First-principles data

We ran r2SCAN+U on NiPd(BO₃)₂ in No. 148 and found that its unit-cell volume (hexagonal axes, 30 atoms) is 269.7 Å³. We ran DFT (LDA) on tetradymite-type Sb₂Te₂Se and found that its unit-cell volume (hexagonal axes) is 435.0 Å³ and its number of atoms in the cell is 15. We ran DFT (LDA) on RhAl in No. 123 and found that its unit-cell volume is 25.76 Å³ and its number of formula units Z is 1. We ran DFT-r2SCAN on CsLiCd₅O₆ in No. 8 and found that its unit-cell volume (Z = 4) is 887.6 Å³.